DFT results

HSE06 with spin–orbit coupling gives tetragonal Bi1 La1 O2 Te1 (I4mm, no. 107) a undoped Seebeck coefficient (a, 600 K) of -231 μV/K, a undoped Seebeck coefficient (a, 900 K) of -49 μV/K, a undoped Seebeck coefficient (c, 600 K) of -865 μV/K and a undoped Seebeck coefficient (c, 900 K) of -685 μV/K.
r2SCAN meta-GGA gives orthorhombic Co3 Ir1 (Pmmn, no. 59) an interband ε2 (3 eV) of 19 and an interband ε2 (5 eV) of 7.0.
r2SCAN meta-GGA gives rhombohedral Ga4 Rh3 (R-3m, no. 166) a mean Bader charge (Rh) of -0.77 e and a mean Bader charge (Ga) of 0.58 e.
r2SCAN meta-GGA predicts that CsLiSO4 (Pnma) has a distance to the next valence band of 0.00 eV.
r2SCAN meta-GGA predicts that monoclinic Ga1 Ge1 Pt1 Sc1 (C2/m, no. 12) has an absorption of a small sphere in water (400 to 700 nm) of 12 μm²/μm³ and an absorption of a small sphere in water (700 to 1350 nm) of 4.3 μm²/μm³.
r2SCAN meta-GGA gives orthorhombic Cu7 Ga2 Zn2 (Imm2, no. 44) a calculated band gap of 0.00 eV.
HSE06 with spin–orbit coupling gives p-type conduction in tetragonal CsPb2Cl5 a highest power factor over relaxation time (300 K) of 22 ×10¹⁰ W/(m K² s), a highest power factor over relaxation time (600 K) of 30 ×10¹⁰ W/(m K² s) and a highest power factor over relaxation time (900 K) of 29 ×10¹⁰ W/(m K² s).
r2SCAN with spin–orbit coupling gives holes in Ca3MgO4 (Pmmm) a highest power factor over relaxation time (300 K) of 18 ×10¹⁰ W/(m K² s), a highest power factor over relaxation time (600 K) of 49 ×10¹⁰ W/(m K² s) and a highest power factor over relaxation time (900 K) of 71 ×10¹⁰ W/(m K² s).